First-principles data

[DFT-r2SCAN] Ti3Ge (I4/mmm): total magnetic moment per formula unit = 0.00 μB
[DFT-r2SCAN] orthorhombic Ga3Cu2K (Cmcm): total magnetic moment per formula unit = 0.00 μB
[DFT (LDA)] orthorhombic NiSc (Cmcm): total magnetic moment per formula unit = 0.00 μB
[DFT-HSE06] Si2C3H6 (Fd-3m): total magnetic moment per formula unit = 0.00 μB
[DFT-PBE] trigonal Cu5Ag2Co (P3m1) (remark: another spin order may be lower): total magnetic moment per formula unit = 1.63 μB
[DFT-r2SCAN] CsTiICl2 (P4/mmm) (remark: another spin order may be lower): total magnetic moment per formula unit = 2.0 μB
[DFT-r2SCAN] monoclinic Ca4AsBr5 (C2/m): total magnetic moment per formula unit = 0.00 μB
[DFT-r2SCAN] A15 Nb3Sn (Pm-3n) (remark: the magnetic order is undecided): total magnetic moment per formula unit = 0.5 μB
[DFT-PBE] Ba2MnFeO6 (P4/mmm): total magnetic moment per formula unit = 6.83 μB
[optB86b-vdW+SOC] orthorhombic Sn3FeMn2 (Cmmm) (remark: other calculations of this phase find no net moment): total magnetic moment per formula unit = 5.72 μB
[DFT-PBEsol] tetragonal V2Ti (I4/mmm): total magnetic moment per formula unit = 0.00 μB
[DFT-r2SCAN] tetragonal Ir4NdB4 (P42/n) (remark: 4f moments left out): total magnetic moment per formula unit = 0.00 μB
[PBE+U] double perovskite Ca2MnReO6 (P21/c): total magnetic moment per formula unit = 4.0 μB
[DFT-HSE06] Cs2PtICl3 (Amm2): total magnetic moment per formula unit = 0.00 μB
[DFT-PBE] orthorhombic Sr3Li4Ge2Sb2 (Immm): total magnetic moment per formula unit = 0.00 μB
[DFT-r2SCAN] scheelite-type MoEuO4: total magnetic moment per formula unit = 7.00 μB